orthorhombic beryllium manganese fluoride (BeMn2F6) (Pnma, orthorhombic) by r2SCAN+U → net magnetic moment 0.00 μB per formula unit
Tl2CeP2S7 (P21/c) by optB88-vdW → net magnetic moment 1.00 μB per formula unit
NaSmSe2 (R-3m) by mBEEF (remark: other calculations of this phase find no net moment) → net magnetic moment 5.00 μB per formula unit
monoclinic lithium vanadium oxide (LiV2O4) (P2_1, monoclinic) by r2SCAN+U (remark: the magnetic order is undecided) → net magnetic moment 3.00 μB per formula unit
triclinic titanium niobium oxide (TiNb2O4) (P-1, triclinic) by r2SCAN+U → net magnetic moment 0.67 μB per formula unit
Ti2BeAl4Si (P4/mmm) by r2SCAN → net magnetic moment 0.00 μB per formula unit
monoclinic Na2Ag(CN)3 (Cm, monoclinic) by r2SCAN → net magnetic moment 0.00 μB per formula unit
tetragonal scandium titanium platinum nitride (ScTi2PtN) (I4/mcm, tetragonal) by r2SCAN → net magnetic moment 0.00 μB per formula unit
monoclinic magnesium nickel iron oxide (Mg6Ni3Fe2O12) (C2/m, monoclinic) by r2SCAN+U → net magnetic moment 0.00 μB per formula unit
BaNiH4 (Cmcm) by r2SCAN → net magnetic moment 0.00 μB per formula unit
NiAs-type CrTe (P63/mmc) by PBEsol → net magnetic moment 3.42 μB per formula unit
hexagonal intermetallic LiBaBi (P6_3/mmc, hexagonal) by PBE → net magnetic moment 0.00 μB per formula unit